First-principles data

formula	symmetry	functional	result
PoO2	Fm-3m	LDA	unit cell volume (Z = 4) 164.1 Å³
tetragonal Sc2Pt11AuIn2	#139	GGA-PBEsol	unit cell volume 504.4 Å³; number of atoms in the cell 32; volume per atom 15.76 Å³
HgCd3Se2Te2	Cmm2	GGA-PBEsol	unit cell volume 500.5 Å³; number of formula units Z 2
tetragonal Ba3GeTe4	#123	rSCAN	unit cell volume (8 atoms) 324.1 Å³; volume per atom 40.52 Å³
orthorhombic Sc2Mn3Si5	#72	r²SCAN	unit cell volume 570.4 Å³; number of atoms in the cell 40
cubic K3AuSO4	#215	r2SCAN+rVV10	unit cell volume 197.2 Å³; number of atoms in the cell 9
cubic MnFeAl2	#225	GGA-PBEsol	unit cell volume (16 atoms) 192.0 Å³; volume per atom 12.00 Å³
rock-salt zinc(II) oxide	#225	GGA-PBEsol	unit cell volume (Z = 4) 77.58 Å³; volume per atom 9.697 Å³
TiTaC2	R3m	GGA-PBEsol	unit cell volume (hexagonal axes) 128.3 Å³; number of formula units Z 3; volume per atom 10.69 Å³
trigonal Ge2SbScS5	#156	rev-vdW-DF2	unit cell volume (9 atoms) 192.2 Å³
Cs2TcBr6	Fm-3m	mBEEF	unit cell volume 1322 Å³; number of atoms in the cell 36
pyrochlore praseodymium stannate	-	r2SCAN+rVV10	unit cell volume (Z = 8) 1206 Å³
tetragonal cerium orthovanadate (CeVO4)	#141	revTPSS	unit cell volume 349.4 Å³; number of atoms in the cell 24; volume per atom 14.56 Å³
orthorhombic Zr2Au3Al4	#64	r²SCAN	unit cell volume (Z = 4) 632.9 Å³; volume per atom 17.58 Å³
hexagonal Cu5Ag	#187	HISS	unit cell volume 78.73 Å³; number of formula units Z 1; volume per atom 13.12 Å³
triclinic Sc7NbW12O48	#1	r²SCAN	unit cell volume 1253 Å³; number of atoms in the cell 68